Simulation summary

| formula | space group | case | functional | result |
|---|---|---|---|---|
| Ag(111) on CaCO3(10−14) (calcite structure) | - | - | r2SCAN+rVV10 with HSE06 band edges | electron injection barrier 3.66 eV |
| Fe₆Ti₅Hf | Cmmm | - | r²SCAN | optical dielectric constant (real part, 633 nm) 22; ε″(633 nm) 36 |
| Fe₂₁Mn₂B₆ | Fm-3m | - | r²SCAN | Mn 3d electron count per atom (filled states) 5.4; occupied Mn 3d band center relative to the Fermi level -3.76 eV; Fe 3d electron count per atom (filled states) 6.7; occupied Fe 3d band center relative to the Fermi level -2.77 eV; B 2p electron count per atom (filled states) 2.9; occupied B 2p band center relative to the Fermi level -4.40 eV |
| ZnNiMg₄ | Fmmm | Sn-for-Zn substitution (SnZn), 1 in every 4 substituted | r2SCAN+SOC | average DOS within approximately ±0.4 eV of the Fermi level 0.374 states/eV per atom |
| RhCo₂Ta₂ | P4/mbm | - | r²SCAN | modulus of the cobalt nuclear quadrupole coupling e²Qq/h 78.7 MHz; highest nuclear quadrupole resonance frequency of cobalt 16.8 MHz; Vzz at the Rh nucleus 5.92 ×10²¹ V/m²; asymmetry parameter of the electric field gradient at Rh 0.00 |
| Co₃Na₂O₆ | C2/m | - | r2SCAN+U shifted to the HSE06 gap | refractive index n for 589 nm light polarised normal to (001) 2.17; index of refraction for a-polarized light (589 nm) 2.66; refractive index along the b axis at 589 nm 2.68 |
| In₂Mg₄Y | P4₂/mnm | - | r²SCAN | abs. cross section per particle volume (small sphere in water, 400–700 nm) 13 μm²/μm³; abs. cross section per particle volume (small sphere in water, 700–1350 nm) 4.6 μm²/μm³ |
| RhLaCa | P3m1 | - | r2SCAN+rVV10 | Ca 3d partial density of states at the Fermi level per eV per Ca atom 0.19; La 5d partial density of states at the Fermi level per eV per La atom 0.37; La 4f partial density of states at the Fermi level per eV per La atom 0.027; Rh 4d partial density of states at the Fermi level per eV per Rh atom 0.069 |